Calculated properties

GdS2 (P2_1/c, no. 14), temperature: 300, mass of: Gd, mass: 32.1; Boltzmann equation in r2SCAN, with Gd's mass set to 32.1; mean width of the phonons, as a share of their frequency, at 300 K by the Boltzmann equation in r2SCAN, with one element's mass changed: 1.30 %; share of the lattice thermal conductivity that is tunnelling between modes at 300 K by the Boltzmann equation in r2SCAN, with one element's mass changed: 7.00 %; share of the heat-carrying phonons' scattering that is by four-phonon collisions at 300 K by the Boltzmann equation in r2SCAN, with one element's mass changed: 8.0 %; free path beyond which half of the heat is carried at 300 K by the Boltzmann equation in r2SCAN, with one element's mass changed: 11.8 nm
As2Te2Se (R-3m), temperature: 300, mass of: As, mass: 121.8; Boltzmann equation in r2SCAN+rVV10, with As's mass set to 121.8; mean width of the phonons, as a share of their frequency, at 300 K by the Boltzmann equation in r2SCAN, with one element's mass changed: 12.67 %
Hg3CdTe4 (P-43m, no. 215), temperature: 300, mass of: Hg, mass: 112.4; Boltzmann equation in r2SCAN, with Hg's mass set to 112.4; mean width of the phonons, as a share of their frequency, at 300 K by the Boltzmann equation in r2SCAN, with one element's mass changed: 7.73 %; share of the lattice thermal conductivity that is tunnelling between modes at 300 K by the Boltzmann equation in r2SCAN, with one element's mass changed: 10.13 %; share of the heat-carrying phonons' scattering that is by four-phonon collisions at 300 K by the Boltzmann equation in r2SCAN, with one element's mass changed: 40.6 %; free path beyond which half of the heat is carried at 300 K by the Boltzmann equation in r2SCAN, with one element's mass changed: 28.1 nm